Calculations on TaTeF2 (space group Immm) with HSE06+D3 yield a calculated band gap of 1.41 eV.

Calculations on Hf6RuPb2 (space group P-62m) with r2SCAN yield a calculated band gap of 0.00 eV.